When SrLaAuS3 [Cmcm] is calculated with DFT-r2SCAN, the average QTAIM atomic volume of Sr is 19.4 Å3, the average QTAIM atomic volume of La is 20.4 Å3, the average QTAIM atomic volume of Au is 22.8 Å3 and the average QTAIM atomic volume of S is 28.6 Å3.
We ran DFT-r2SCAN on SrPt2ZnGa [I-4m2] and found that its average QTAIM atomic volume of Sr is 18.0 Å3, its average QTAIM atomic volume of Pt is 26.4 Å3, its average QTAIM atomic volume of Zn is 13.8 Å3 and its average QTAIM atomic volume of Ga is 15.0 Å3.